VTi₈Sb₂ (Immm, no. 71)
functional: DFT-r2SCAN
Vzz(V): 4.48 ×10²¹ V/m²
vanadium electric field gradient (EFG) asymmetry parameter: 0.97
absolute value of the nuclear quadrupole coupling constant of vanadium: 5.63 MHz
highest-frequency V NQR line: 1.08 MHz
Vzz(Sb): 5.16 ×10²¹ V/m²
antimony electric field gradient (EFG) asymmetry parameter: 0.68

Pu₃Cs₂S₆ (C2/m, no. 12)
functional: r2SCAN+rVV10
μ_0M_s: 0.46 T

RhAuS₂ (C2/c, no. 15), absolute temperature 600 K
functional: DFT-r2SCAN
a-axis lattice thermal conductivity of a single 100 nm grain: 2.6 W m-1 K-1
lattice thermal conductivity κL of an individual 100 nm crystallite along the b axis: 4.7 W m-1 K-1
grain-interior phonon thermal conductivity parallel to c at 100 nm grain size: 4.5 W m-1 K-1

a-La₄₀O₆₀ (at.%), O-site vacancy (V(O))
functional: DFT-HSE06
remark: this method missed its lab check; a learned potential made the glass
standard deviation over sites of the vertical charge transition level above the VBM, charge +1 to +2: 0.26 eV
standard deviation over sites of the vertical charge transition level above the VBM, charge +1 to 0: 0.13 eV

NiTa (Pnma, no. 62)
functional: DFT (LDA)
remark: doubtful: it includes the strain energy of another functional's geometry
formation energy from the elements: -0.2 eV per atom

Ta3Ru (P4/mmm)
functional: DFT-HSE06
remark: without LO-TO splitting
highest phonon wavenumber at q = 0 (without LO–TO splitting): 206 cm^-1

Ni2AlO4 (Imma)
functional: r2SCAN+U
crystallographic density Dx: 5.19 g/cm3

Cu3Sb2 (Ibam)
functional: DFT-r2SCAN
shortest Cu–Cu distance: 2.54 Å
nearest-neighbour Cu–Sb distance: 2.61 Å